Computed values

According to G₀W₀@HSE06, rhombohedral Fe<sub>2</sub>ScVO<sub>6</sub> (R3, #146) (start: HSE06) has a band gap by G0W0 from HSE06 of 2.23 eV, a least direct gap within one spin by G0W0 from HSE06 of 2.27 eV, a splitting of the conduction edge between the spins by G0W0 from HSE06 of 1.88 eV and a splitting of the valence edge between the spins by G0W0 from HSE06 of 1.70 eV.